{"formula": "NbPt12Zn3", "sg": "P4/mmm, No. 123", "case": "neutral platinum antisite on the zinc site (Pt_Zn) (site 2 of 2), cell size N_atoms = 32", "xc": "GGA-PBEsol", "density of states N(E) averaged over approximately EF ± 0.4 eV [states/eV per atom]": 0.757}
{"formula": "Au5Ag", "sg": "P-6m2, No. 187", "case": "gallium incorporated on the gold sublattice (Ga_Au) (site 3 of 3), 20% Ga doping", "xc": "WC", "density of states N(E) averaged over approximately EF ± 0.4 eV [states/eV per atom]": 0.270}
{"formula": "CsCl-type CoSi", "sg": "Pm-3m", "case": "Zn substituting for Co, 3.12% Zn", "xc": "mTASK", "density of states N(E) averaged over approximately EF ± 0.4 eV [states/eV per atom]": 0.505, "DOS spin polarization near EF [%]": -64.01, "net spin magnetic moment per cell [μ_B]": 24.17, "highest spin moment of any atom [μ_B]": 0.897}
{"formula": "PdAl2", "sg": "Fm-3m, No. 225", "xc": "vdW-DF3-opt1", "density of states N(E) averaged over approximately EF ± 0.4 eV [states/eV per atom]": 0.405}
{"formula": "CaRhNiSi2", "sg": "I-4m2, No. 119", "xc": "vdW-DF-cx", "density of states N(E) averaged over approximately EF ± 0.4 eV [states/eV per atom]": 0.544}
{"formula": "Hf3Co6AlIn2", "sg": "Immm, No. 71", "xc": "GGA-PBEsol", "density of states N(E) averaged over approximately EF ± 0.4 eV [states/eV per atom]": 0.575, "DOS spin polarization near EF [%]": 27.32, "isotropic shear modulus μ (Hill approximation) [GPa]": 88.13, "modulus of elasticity (Hill average) [GPa]": 226.9, "highest zone-center phonon frequency of the computed cell [1/cm]": 311.9, "highest spin moment of any atom [μ_B]": 0.603}
{"formula": "TiW2N", "sg": "P4/nmm, No. 129", "xc": "r²SCAN", "density of states N(E) averaged over approximately EF ± 0.4 eV [states/eV per atom]": 0.566}
{"formula": "Hf4IrAuSi4", "sg": "P4/m, No. 83", "xc": "rMS-RPBEl", "density of states N(E) averaged over approximately EF ± 0.4 eV [states/eV per atom]": 0.397}
{"formula": "PtNi7Ge4", "sg": "P-3m1, No. 164", "xc": "optB88-vdW", "density of states N(E) averaged over approximately EF ± 0.4 eV [states/eV per atom]": 0.532}
{"formula": "NiAs-type titanium monoselenide", "sg": "P6_3/mmc, No. 194", "case": "tellurium incorporated on the selenium sublattice (Te_Se), substitution level 1/18", "xc": "HSE", "density of states N(E) averaged over approximately EF ± 0.4 eV [states/eV per atom]": 0.413}
{"formula": "SrCa3Ag6Ge2", "sg": "R3m, No. 160", "xc": "N12", "remark": "doubtful: it relaxed to a cell whose proportions differ from the given one's by over 8%", "density of states N(E) averaged over approximately EF ± 0.4 eV [states/eV per atom]": 0.541}
{"formula": "InGaSb2", "sg": "C222, No. 21", "xc": "r²SCAN+SOC", "density of states N(E) averaged over approximately EF ± 0.4 eV [states/eV per atom]": 0.396}
{"formula": "Sc4SiSe2S", "sg": "Fmmm, No. 69", "xc": "r²SCAN", "density of states N(E) averaged over approximately EF ± 0.4 eV [states/eV per atom]": 0.381}
{"formula": "Pt4Cu3AgBi8", "sg": "P-3m1, No. 164", "xc": "r²SCAN", "density of states N(E) averaged over approximately EF ± 0.4 eV [states/eV per atom]": 0.382}
{"formula": "Sc4P3Te", "sg": "P6_3/mmc, No. 194", "xc": "GGA-PBEsol", "density of states N(E) averaged over approximately EF ± 0.4 eV [states/eV per atom]": 0.256, "isotropic shear modulus μ (Hill approximation) [GPa]": 62.39, "modulus of elasticity (Hill average) [GPa]": 153.6, "C11 [GPa]": 167.6, "C12 [GPa]": 55.06, "C13 [GPa]": 63.87}
{"formula": "Sc4SiPS2", "sg": "Fmmm, No. 69", "xc": "optB88-vdW", "density of states N(E) averaged over approximately EF ± 0.4 eV [states/eV per atom]": 0.287}